perovskite potassium nickel trifluoride; PBE0; conventional cell volume (Z = 1): 65.30 Å³; volume per atom: 13.06 Å³
AlSeH [P1]; HSE06+D3(BJ); conventional cell volume (6 atoms): 122.8 Å³; volume per atom: 20.46 Å³
Mn2PAs [Pmc21]; PBEsol; conventional cell volume: 101.3 Å³; number of formula units Z: 2
Sn2Ge2STe3 [R3m]; r²SCAN; conventional cell volume (hexagonal axes, 24 atoms): 688.5 Å³
ZrHf2GeO8 [I-42m]; PBEsol; conventional cell volume (Z = 2): 257.6 Å³; volume per atom: 10.73 Å³
SnAg2MgSe4 [I-4]; PET-OMat-S (machine-learned potential); conventional cell volume (Z = 2): 451.4 Å³; volume per atom: 28.21 Å³
ZnSe (zinc(II) selenide) [R3m]; r²SCAN; conventional cell volume (hexagonal axes, 30 atoms): 682.5 Å³
SrLiAs [P-6m2]; PBEsol+D3; conventional cell volume (Z = 1): 69.39 Å³
CoMgSiO4 olivine; PBE+U; conventional cell volume: 300.4 Å³; number of atoms in the cell: 28; volume per atom: 10.73 Å³
In (indium) [Cmce]; r²SCAN; conventional cell volume: 228.3 Å³; number of atoms in the cell: 8
Al2Cu2Co [Imm2]; MACE-MPA-0 (machine-learned potential); conventional cell volume (Z = 2): 126.7 Å³
tetragonal Mn2B [I4/mcm]; optB88-vdW; conventional cell volume (12 atoms): 106.2 Å³
TiLa2SrO6 [R-3]; SevenNet-l3i5 (machine-learned potential); conventional cell volume (hexagonal axes): 452.9 Å³; number of formula units Z: 3; volume per atom: 15.10 Å³
Ta2O5 (tantala) [Cmmm]; r²SCAN; conventional cell volume: 194.0 Å³; number of atoms in the cell: 14; volume per atom: 13.86 Å³
NiNb2Se4S2 [C2/m]; r2SCAN+rVV10; conventional cell volume (18 atoms): 378.4 Å³; volume per atom: 21.02 Å³
Ni3CaSr2Si6 [C2/m]; MS-PBEl; conventional cell volume: 450.0 Å³; number of atoms in the cell: 24; volume per atom: 18.75 Å³
AlSc3N4 [R-3m]; PET-MAD-S 1.6 (machine-learned potential); conventional cell volume (hexagonal axes, 24 atoms): 252.1 Å³
SnW5 [Cmmm]; PBEsol; conventional cell volume: 195.7 Å³; number of atoms in the cell: 12
half-Heusler AlLiSi; LDA; conventional cell volume (Z = 4): 199.1 Å³
VCrLiTe3 [Cmc21]; r2SCAN+rVV10; conventional cell volume: 540.2 Å³; number of formula units Z: 4
Sb4Bi3Br3 [C2/m]; PET-OMat-S (machine-learned potential); conventional cell volume: 704.7 Å³; number of atoms in the cell: 20
V2Ag7F9 [P1]; r²SCAN; conventional cell volume: 271.6 Å³; number of formula units Z: 1; volume per atom: 15.09 Å³
Ga4PAsSb2 [R3m]; SevenNet-l3i5 (machine-learned potential); conventional cell volume (hexagonal axes, 24 atoms): 612.2 Å³; volume per atom: 25.51 Å³
Zr2GeTe [P63/mmc]; PBEsol; conventional cell volume: 175.1 Å³; number of atoms in the cell: 8
Al4Co3Ag [P4/mmm]; WC; conventional cell volume: 100.4 Å³; number of formula units Z: 1; volume per atom: 12.54 Å³
Ti3FeRbO8 [Cm]; PBE+U; conventional cell volume: 318.5 Å³; number of atoms in the cell: 26
La2CuAu4Ga3 [P-4m2]; r²SCAN; conventional cell volume: 205.7 Å³; number of formula units Z: 1
CaWO4 (calcium tungsten oxide) [P2/c]; PET-OMat-S+D3(BJ) (machine-learned potential); conventional cell volume (12 atoms): 158.3 Å³; volume per atom: 13.19 Å³
MoZn2MgN4 [I-42m]; r²SCAN; conventional cell volume (16 atoms): 196.8 Å³
GaCdMn2 [P4/mmm]; PBEsol; conventional cell volume (Z = 1): 58.06 Å³; volume per atom: 14.51 Å³
Ba(BF4)2 [Fm-3m]; r²SCAN; conventional cell volume: 832.0 Å³; number of atoms in the cell: 44
SnPdNiHf [F-43m]; r2SCAN+rVV10; conventional cell volume: 260.5 Å³; number of atoms in the cell: 16